Fe2Ni (P-3m1) by DFT (PBE) => conventional cell volume 34.62 Å³, number of formula units Z 1, volume per atom 11.54 Å³
CaCoGeH (P4/nmm) by r2SCAN meta-GGA => volume of the unit cell 120.1 Å³, number of atoms in the cell 8
Hf3ZrBi2P2 (P3m1, trigonal) by r2SCAN meta-GGA => volume of the conventional unit cell 171.5 Å³, number of formula units Z 1, volume per atom 21.44 Å³
CuBe2O3 (P42/mmc) by r²SCAN+U => unit-cell volume (Z = 2) 96.72 Å³
CrMoRu6 (Pmm2, orthorhombic) by PET-OMat-S (machine-learned potential) => volume of the conventional unit cell 110.2 Å³, number of formula units Z 1
FrYTe2 (P63/mmc, hexagonal) by DFT (PBEsol) => unit cell volume 308.3 Å³, number of formula units Z 2
Co9FeO20 (P-1, triclinic) by r²SCAN+U+rVV10 => cell volume V 299.7 Å³, number of atoms in the cell 30
Au4Sn5Bi (Immm, orthorhombic) by r2SCAN meta-GGA => volume of the conventional unit cell (20 atoms) 521.8 Å³
Hf2Mo2CN3 (P4/mmm, tetragonal) by SevenNet-0 (machine-learned potential) => unit cell volume 87.98 Å³, number of formula units Z 1, volume per atom 11.00 Å³
SrCaRh3O8 (R3m) by DFT (PBEsol) => cell volume (hexagonal axes, Z = 3) 507.9 Å³, volume per atom 13.02 Å³
AlMoCo6 (P-6m2, hexagonal) by DFT (PBE) => cell volume V 91.60 Å³, number of atoms in the cell 8
ScZrRuCo (P4mm, tetragonal) by r2SCAN meta-GGA => unit-cell volume 64.78 Å³, number of atoms in the cell 4, volume per atom 16.19 Å³
Rb2BeTe2 (Ibam, orthorhombic) by r2SCAN meta-GGA => unit cell volume 727.8 Å³, number of formula units Z 4, volume per atom 36.39 Å³
zincblende InP (F-43m, cubic) by DFT-LDA => cell volume V (8 atoms) 196.7 Å³
NbSiC2 (R3m) by DFT (PBE) => unit cell volume (hexagonal axes, Z = 3) 148.7 Å³
Cs6K7 (P63/mmc, hexagonal) by r²SCAN+rVV10 => unit cell volume 2453 Å³, number of formula units Z 2
ordered In0.5Al0.5N (P3m1, trigonal) by DFT (PBEsol) => volume of the unit cell (4 atoms) 51.61 Å³, volume per atom 12.90 Å³
TaNbNiSi2 (Cm, monoclinic) by MACE-MPA-0 (machine-learned potential) => cell volume 140.8 Å³, number of atoms in the cell 10
NaMg4LaAs4 (P2/m, monoclinic) by PET-OMat-S+D3(BJ) (machine-learned potential) => volume of the conventional unit cell 233.1 Å³, number of formula units Z 1
Li3In (Fm-3m, cubic) by MACE-MPA-0 (machine-learned potential) => unit-cell volume 300.5 Å³, number of formula units Z 4
zincblende BN by WC => cell volume (Z = 4) 47.61 Å³, volume per atom 5.951 Å³
Fe2IrAl3 (P4/mmm, tetragonal) by HSE06 hybrid DFT (remark: doubtful) => unit cell volume (6 atoms) 78.96 Å³
Ba4ZrSnO8 (Cmmm, orthorhombic) by DFT (PBEsol) => cell volume V (Z = 2) 457.7 Å³
Si3Ge2C3 (Fmm2, orthorhombic) by PET-OMat-S (machine-learned potential) => conventional cell volume 430.3 Å³, number of formula units Z 4
ordered InP0.4As0.6 (C2, monoclinic) by vdW-DF-cx => cell volume (20 atoms) 547.0 Å³
SrGeSF (R-3m, rhombohedral) by r²SCAN+rVV10 => unit-cell volume (hexagonal axes, 24 atoms) 532.3 Å³
Zr2GaC MAX phase by r2SCAN meta-GGA => cell volume V 136.1 Å³, number of formula units Z 2
LaYNb2O2N4 (Pmc21, orthorhombic) by HSE06 hybrid DFT => unit cell volume 255.2 Å³, number of atoms in the cell 20
Sr3CaNi4C4 (I-42m, tetragonal) by DFT (PBEsol) => unit-cell volume 405.2 Å³, number of formula units Z 2, volume per atom 16.88 Å³
Al2Hf4N3 (P-3m1, trigonal) by r2SCAN meta-GGA => unit cell volume 128.2 Å³, number of atoms in the cell 9, volume per atom 14.25 Å³
Al2ZrO5 (C2/c) by r2SCAN meta-GGA => unit cell volume (32 atoms) 365.8 Å³
TaRhB (Cmcm, orthorhombic) by r2SCAN meta-GGA => cell volume 146.3 Å³, number of formula units Z 4, volume per atom 12.19 Å³